Computed values

a-SiO2/largely crystalline HfO2 with a layer of (Mo,Te)O_x, Mo:Te = 75:25 / r²SCAN with HSE06's opening (remark: a learned potential made the glass) / calculated VBM-to-CBM gap of the slab: 3.068 eV
a-SiO2/largely crystalline HfO2 with a layer of (La,Sm)O_x, La:Sm = 50:50 / r²SCAN with HSE06's opening (remark: a learned potential made the glass; 4f levels left out) / calculated VBM-to-CBM gap of the slab: 4.947 eV